With Boltzmann equation in r²SCAN+U, we obtain for GdMoO4F in P2_1/c, No. 14 (remark: without scattering by spins) a κ_L,max/κ_L,min at 300 K from the r²SCAN+U phonon BTE of 1.32, a smallest principal value of the lattice thermal conductivity tensor at 300 K from the Boltzmann transport equation with r²SCAN+U of 1.86 W/m-K and a mean phonon thermal conductivity κ_ph at 300 K calculated using r2SCAN with a Hubbard U correction of 2.11 W/m-K. Calculations on Cu2SiTe2Se in Cmc2_1, No. 36 with r2SCAN meta-GGA (remark: signs depend on the cell's orientation) yield a piezoelectric charge constant (d15) of 2.4 pC/N, a piezoelectric charge constant (d24) of 8.5 pC/N, a piezoelectric charge constant (d31) of 2.2 pC/N, a piezoelectric charge constant (d32) of -0.1 pC/N and a piezoelectric charge constant (d33) of -4.8 pC/N.